First-principles data

According to r2SCAN+rVV10, In(NO3)2F (C2/m) has a unit-cell volume (Z = 2) of 282.2 Å³.
At the DFT-HSE06 level, trigonal Cu2 K1 Na1 Te2 (No. 164) shows a unit-cell volume of 159.6 Å³ and a number of formula units Z of 1.
At the DFT-r2SCAN level, Hf3Se2S (P4/mmm) shows a unit-cell volume (Z = 1) of 135.5 Å³ and a volume per atom of 22.58 Å³.
At the DFT-PBE level, Mo (Im-3m) shows a unit-cell volume (2 atoms) of 31.61 Å³.